{"formula": "TiAlGa2O6", "sg": "R3, rhombohedral", "xc": "RPBE", "remark": "doubtful: it includes the strain energy of another functional's geometry", "ΔH_mix relative to TiAl3O6 (R3) and TiGa3O6 (R3) [meV atom⁻¹]": 7.018}